First-principles data

LiSrFe$_{4}$Si$_{4}$ (P4/mmm); DFT (r2SCAN); atomic volume 15.5 Å³ per atom
TaVO$_{5}$ (Pmm2); DFT-PBE; computed bandgap 0.89 eV
YGaO$_{3}$ (I4/mcm); DFT-PBEsol; atomic volume 10.9 Å³ per atom
MgNiAs (F-43m); DFT (LDA); single-crystal elastic constant C44 47.27 GPa; Poisson's ratio (Voigt–Reuss–Hill average) 0.317; polycrystalline P-wave velocity 5.481 km/s; transverse sound velocity v$_{t}$ of the polycrystalline aggregate 2.840 km/s; Debye temperature from elastic constants 383.0 K
Mo1 Na2 O6 Ti1 (R3̄, #148); hybrid DFT (HSE06); atomic volume 12.2 Å³ per atom
Li$_{2}$PdH$_{4}$ (I4/mmm); Boltzmann transport at a constant relaxation time (r2SCAN's bands fitted to HSE06's, with spin-orbit coupling); peak thermoelectric power factor (PF) for electrons at 600 K with a constant relaxation time of 10 fs 14.5 μW/(cm K²); (S²σ)_max for electron doping along the highest-PF axis (CRTA, τ = 10 fs, T = 600 K) 16.8 μW/(cm K²); (S²σ)_max for hole doping (CRTA, τ = 10 fs, T = 600 K) 44.4 μW/(cm K²); maximum p-type power factor along the best axis at 600 K (τ = 10 fs) 79.8 μW/(cm K²); conductivity effective mass m*$_{c}$ at 600 K for a hole concentration of 10²¹ cm⁻³ 1.48 mₑ; thermoelectric power for 10²¹ holes/cm³ at 600 K assuming a constant relaxation time 153 μV/K
LiMg$_{2}$Pt$_{2}$ (Immm); DFT-PBEsol; magnetization M 0.00 μ_B/atom
YScGaN$_{3}$ (P3m1); PET-OMat-S+D3(BJ) (machine-learned potential); single-crystal elastic constant C44 74.44 GPa; Poisson's ratio (Voigt–Reuss–Hill average) 0.319; polycrystalline P-wave velocity 6.982 km/s; transverse sound velocity v$_{t}$ of the polycrystalline aggregate 3.597 km/s; Debye temperature from elastic constants 528.5 K
KC$_{8}$Br (Pmmm); r2SCAN+rVV10; magnetization M 0.00 μ_B/atom
CrPb (P6$_{3}$/mmc); WC (remark: not the ground state); magnetization M 1.75 μ_B/atom
HfZrCAs (P4/mmm); DFT-PBEsol; formation enthalpy -0.59 eV/atom
ThBeAsN (R$\bar{3}$m); HSE06+D3; computed min. direct gap 1.61 eV; calculated density 8.14 g/cm^3; energy relative to competing phases 241 meV per atom
KHfSeS (P2$_{1}$/m); r2SCAN+rVV10, for the best-conducting or the mean polarisation; energy of the lowest-lying plasmon mode for the most conducting or the mean polarization 1.63 eV
Cs$_{2}$LiVS$_{4}$ (Fddd); DFT-PBEsol; hole effective mass (harmonic mean over directions) 2.058 mₑ
Li$_{4}$Pt$_{3}$Bi$_{3}$ (Imm2); DFT (r2SCAN); formation enthalpy -0.53 eV/atom
ordered Sc$_{0.5}$Al$_{0.5}$N (P3m1); DFT-PBEsol; hole effective mass (harmonic mean over directions) 2.902 mₑ
ordered In$_{0.75}$Ga$_{0.25}$P (I$\bar{4}$2m); DFT (r2SCAN); calculated density 4.60 g/cm^3; energy relative to competing phases 11 meV per atom; cohesion energy 3.35 eV/atom
NaCrOF$_{2}$ (Pnma); DFT (r2SCAN); formation enthalpy -2.67 eV/atom
Ca$_{4}$HgO$_{5}$ (C2); DFT (r2SCAN); calculated density 5.10 g/cm^3; energy relative to competing phases 34 meV per atom; cohesion energy 4.97 eV/atom
wurtzite SiGe (P63mc), -1.6% biaxial strain in the (0001) plane; GFN1-xTB (tight binding); CBM effective mass 0.25 mₑ
Sr$_{3}$Sm$_{2}$Zr$_{4}$F$_{28}$ (Cm); PBE0 (remark: 4f levels left out); computed min. direct gap 8.27 eV
Au2PdIn (P3m1); DFT (LDA); atomic volume 17.1 Å³ per atom
NaBF4 (I41/a); hybrid DFT (HSE06); computed min. direct gap 10.61 eV
TaTiW$_{2}$ (P4/mmm); DFT-PBEsol (remark: without LO-TO splitting); highest-frequency Γ mode without LO–TO splitting 268 1/cm